PBEsol predicts that VFeSb (space group F4̄3m) has a cell volume V of 187.4 Å³, a number of formula units Z of 4 and a volume per atom of 15.61 Å³. PET-OMat-S+D3(BJ) (machine-learned potential) predicts that B3 BeS has a cell volume V of 111.8 Å³ and a number of atoms in the cell of 8. r2SCAN+rVV10 gives Cu₂AgAu₇AlO₂ (space group P3m1) a unit cell volume of 189.3 Å³ and a number of atoms in the cell of 13. PBEsol gives LaHfCoAu (space group Amm2) a unit cell volume (8 atoms) of 161.9 Å³. MACE-MPA-0 (machine-learned potential) gives ordered Sn₀.₅Si₀.₅O₂ (space group C222₁) a cell volume (24 atoms) of 430.3 Å³. PBEsol predicts that Fe₅Pt₆Mn (space group Cmmm) has a volume of the conventional unit cell (Z = 2) of 324.1 Å³. r2SCAN+D3(BJ) predicts that Hf2Te3SCl4 (space group Cm) has a unit cell volume of 540.5 Å³ and a number of atoms in the cell of 20. r2SCAN predicts that KLiF₂ (space group C2/m) has a unit cell volume of 340.7 Å³, a number of formula units Z of 6 and a volume per atom of 14.19 Å³. r2SCAN+U+rVV10 gives YVI5 (space group P-3) a unit cell volume (42 atoms) of 1578 Å³. revPBE+D3 gives InVO₄-III a unit-cell volume (Z = 4) of 329.0 Å³ and a volume per atom of 13.71 Å³. rev-vdW-DF2 predicts that 3R-NbSe₂ has a unit cell volume (hexagonal axes) of 201.7 Å³ and a number of formula units Z of 3. PBEsol gives Y₅SbTe₄ (space group I4/m) a unit cell volume of 564.4 Å³ and a number of formula units Z of 2. mBEEF gives MoSiSb (space group P4/nmm) a unit cell volume of 102.0 Å³, a number of formula units Z of 2 and a volume per atom of 17.00 Å³. r2SCAN predicts that Zr2Ni2Cu (space group Immm) has a unit-cell volume (Z = 2) of 154.4 Å³ and a volume per atom of 15.44 Å³. LAK predicts that half-Heusler MgPtSb has a unit cell volume (12 atoms) of 255.3 Å³ and a volume per atom of 21.27 Å³. PBEsol predicts that PdPtOCl2 (space group C2/c) has a unit cell volume of 400.7 Å³, a number of atoms in the cell of 20 and a volume per atom of 20.03 Å³.